With r2SCAN+rVV10, we obtain for ScKO₂ (No. 166) a unit-cell volume (hexagonal axes) of 162.0 Å³, a number of atoms in the cell of 12 and a volume per atom of 13.50 Å³.

With PET-MAD-S 1.6 (machine-learned potential), we obtain for GaCu₂LaGe (No. 129) a cell volume (Z = 2) of 178.7 Å³.

With r2SCAN, we obtain for MgHgSi2P4 (I-4) a unit-cell volume of 335.8 Å³, a number of atoms in the cell of 16 and a volume per atom of 20.99 Å³.

With PET-OMAD-S (machine-learned potential), we obtain for wurtzite GaSb (P63mc) a unit-cell volume (Z = 2) of 114.0 Å³.

With r2SCAN+rVV10, we obtain for NiMgSi (No. 62) a unit cell volume (12 atoms) of 167.6 Å³.

Calculations on Sn₆Co₇Lu₄ (No. 229) with PBE yield a unit cell volume of 603.8 Å³ and a number of atoms in the cell of 34.

Calculations on Ni3TeO6 (R3) with r2SCAN+U yield a volume of the unit cell (hexagonal axes, 30 atoms) of 312.9 Å³ and a volume per atom of 10.43 Å³.

Calculations on Sn₃Pb₇ (No. 12) with PET-OMAD-S (machine-learned potential) yield a cell volume V (Z = 2) of 578.4 Å³.

Calculations on SrGe₂Te₃ (No. 164) with M06-SX yield a volume of the unit cell (6 atoms) of 181.9 Å³ and a volume per atom of 30.32 Å³.

With PET-MAD-S 1.6+D3(BJ) (machine-learned potential), we obtain for Ga₄TeSe₂S (No. 156) a cell volume (8 atoms) of 199.3 Å³.

With PBEsol, we obtain for GaCuSeTe (No. 9) a unit cell volume of 384.0 Å³ and a number of atoms in the cell of 16.

Calculations on AgTlSe₂ (No. 162) with HSE06+D3 yield a cell volume (Z = 6) of 636.2 Å³.

Calculations on Cd₂RhV (No. 225) with PBE (remark: doubtful) yield a cell volume of 270.4 Å³ and a number of atoms in the cell of 16.

Calculations on GeB₂ZrS₃O₃ (No. 1) with MACE-MPA-0 (machine-learned potential) yield a unit-cell volume (Z = 1) of 173.9 Å³.

With r2SCAN, we obtain for PtO (No. 131) a unit cell volume of 51.83 Å³, a number of atoms in the cell of 4 and a volume per atom of 12.96 Å³.

Calculations on PdSrSb (No. 187) with r2SCAN+rVV10 yield a cell volume of 80.31 Å³, a number of formula units Z of 1 and a volume per atom of 26.77 Å³.